Calculated properties

formula & space group & method & remark & result \\
\hline
trigonal Au$_2$In$_2$Sb & P$\bar{3}$m1, no. 164 & vdW-DF3-opt1 & - & cell volume V (5 atoms) 119.5 Å³ \\
MgZnS2 & I-42d & DFT (r2SCAN) & - & cell volume V 337.6 Å³; number of formula units Z 4 \\
Fe2Au3Ni3 & Pmmm & DFT (LDA) & - & cell volume V (8 atoms) 103.8 Å³ \\
trigonal Li$_2$LaAgI$_6$ & P$\bar{3}$m1, no. 164 & vdW-DF3-opt1 & - & cell volume V 501.2 Å³; number of formula units Z 1 \\
rhombohedral Ga$_4$B$_3$Sb$_7$ & R3m, no. 160 & r2SCAN+D3(BJ)-ATM & - & cell volume V (hexagonal axes, 42 atoms) 1000 Å³ \\
tetragonal SnWO$_5$ & I4mm, no. 107 & DFT (r2SCAN) & - & cell volume V 258.9 Å³; number of atoms in the cell 14 \\
NaFe10Co12Bi2 & Pmmm & DFT (r2SCAN) & - & cell volume V 1038 Å³; number of atoms in the cell 75 \\
Mg5S4Te & I4/m & SevenNet-l3i5 (machine-learned potential) & - & cell volume V 390.4 Å³; number of formula units Z 2; volume per atom 19.52 Å³ \\
Cs3Bi3Te2SSe3 & Cm & hybrid DFT (HSE06) & - & cell volume V 864.5 Å³; number of formula units Z 2 \\
YGe2 & Cmcm & DFT (r2SCAN) & - & cell volume V (Z = 4) 257.9 Å³ \\
rock-salt zirconium(IV) carbide & Fm$\bar{3}$m, no. 225 & hybrid DFT (HSE06) & - & cell volume V 103.2 Å³; number of atoms in the cell 8; volume per atom 12.90 Å³ \\
tetragonal SnHg$_3$Mg$_4$S$_6$Te$_2$ & I4mm, no. 107 & DFT (r2SCAN) & - & cell volume V (32 atoms) 752.6 Å³ \\
cubic Ti$_8$IrPt$_7$Ge$_8$ & F$\bar{4}$3m, no. 216 & DFT (r2SCAN) & - & cell volume V 1682 Å³; number of formula units Z 4 \\
SrMg2P2 & P-3m1 & DFT (LDA) & - & cell volume V (5 atoms) 110.7 Å³ \\
trigonal MgPb$_3$S$_4$ & P3m1, no. 156 & DFT (r2SCAN) & - & cell volume V 249.3 Å³; number of atoms in the cell 8 \\
tetragonal Zr$_2$CoAu & P4/mmm, no. 123 & DFT (r2SCAN) & - & cell volume V (Z = 1) 73.08 Å³ \\
monoclinic Na$_2$SnZrS$_4$ & P2/m, no. 10 & OFR2 & - & cell volume V 170.1 Å³; number of formula units Z 1; volume per atom 21.26 Å³ \\
hexagonal V$_2$CoB$_6$ & P6/mmm, no. 191 & DFT-PBE & - & cell volume V (9 atoms) 69.84 Å³ \\
In3AlN4 & P21 & DFT (r2SCAN) & - & cell volume V 225.1 Å³; number of atoms in the cell 16 \\
Rb6AuCl4 & Cmcm & r2SCAN+rVV10 & - & cell volume V (44 atoms) 1697 Å³; volume per atom 38.56 Å³ \\
tetragonal Pb$_2$AcInTe$_4$ & I$\bar{4}$m2, no. 119 & r2SCAN+rVV10 & - & cell volume V 572.5 Å³; number of atoms in the cell 16 \\
MgZn2O3 & P63mc & DFT-PBEsol & - & cell volume V (12 atoms) 141.8 Å³ \\
HfWTi2O8 & Cmmm & DFT-PBEsol & doubtful & cell volume V (24 atoms) 266.3 Å³; volume per atom 11.10 Å³ \\
LaNiBN & P4/nmm & DFT-PBE & - & cell volume V (8 atoms) 104.8 Å³ \\
rock-salt titanium(IV) carbide & Fm$\bar{3}$m, no. 225 & PET-MAD-S 1.6 (machine-learned potential) & - & cell volume V (8 atoms) 82.01 Å³ \\
CsY2Te3 & P63/mmc & r2SCAN+rVV10 & - & cell volume V 420.8 Å³; number of formula units Z 2 \\
orthorhombic Ge$_2$GaSb$_3$Se$_8$ & C222, no. 21 & DFT-PBEsol & - & cell volume V (Z = 2) 679.1 Å³ \\
Sr5MgS6 & C2/m & PET-OMat-S (machine-learned potential) & - & cell volume V 629.3 Å³; number of atoms in the cell 24 \\
rhombohedral Zr$_2$Mo$_2$C$_3$N & R$\bar{3}$m, no. 166 & SevenNet-l3i5 (machine-learned potential) & - & cell volume V (hexagonal axes, Z = 3) 281.1 Å³ \\
orthorhombic MnCuSn & Pnma, no. 62 & DFT-PBEsol & - & cell volume V (Z = 4) 185.2 Å³ \\
cubic barium nickel tungstate & Fm$\bar{3}$m, no. 225 & PBE0 & - & cell volume V 524.8 Å³; number of formula units Z 4 \\
Na3LiGa4S8 & P-4 & PET-MAD-S 1.6 (machine-learned potential) & - & cell volume V 357.6 Å³; number of atoms in the cell 16; volume per atom 22.35 Å³ \\